First-principles data

1. CdHgS2 [P-4m2]: LDA cell volume (4 atoms) 96.84 Å³
2. LuMgPd [P-62m]: r2SCAN volume of the conventional unit cell (Z = 3) 185.0 Å³